First-principles data

- Rb3Pb2I2Br5 in I4/mmm: r2SCAN+rVV10 electron DOS effective mass 0.78 m0, electron effective density of states (Nc) at 300 K 1.7e+19 cm⁻³, energy offset of the second conduction band from the first 0.00 eV, hole effective mass m_p* 0.36 m0, density of states effective mass of holes 0.76 m0, effective density of states in the valence band at 300 K 1.7e+19 cm⁻³
- BaSF in C2/m: r2SCAN electron DOS effective mass 3.7 m0, electron effective density of states (Nc) at 300 K 1.8e+20 cm⁻³, energy offset of the second conduction band from the first 1.46 eV, hole effective mass m_p* 3.3 m0, density of states effective mass of holes 9.2 m0, effective density of states in the valence band at 300 K 7e+20 cm⁻³
- AgCmSe2 in P-421m, tetragonal: r2SCAN+rVV10 electron DOS effective mass 0.31 m0, electron effective density of states (Nc) at 300 K 4.3e+18 cm⁻³, energy separation to the next conduction band of the same spin 0.38 eV, hole effective mass m_p* 0.67 m0, density of states effective mass of holes 0.65 m0, effective density of states in the valence band at 300 K 1.3e+19 cm⁻³
- rubidium cobalt scandium sulfide RbCoScS3 in P21/m, monoclinic: r2SCAN electron DOS effective mass 5.5 m0, electron effective density of states (Nc) at 300 K 3.2e+20 cm⁻³, energy separation to the next conduction band of the same spin 0.00 eV, hole effective mass m_p* 1.1 m0, density of states effective mass of holes 2.2 m0, effective density of states in the valence band at 300 K 8e+19 cm⁻³